Computed values

Formula	Symmetry	Method	Result
MnAuAl2	P4/mmm	r2SCAN	volume 14.9 Å³/atom
Ba$_2$BiSbTe$_5$	Cmc2$_1$, no. 36	r2SCAN+rVV10	mean Bader charge (Ba) 1.41 e; mean Bader charge (Bi) 0.84 e; mean Bader charge (Sb) 0.54 e; mean Bader charge (Te) -0.84 e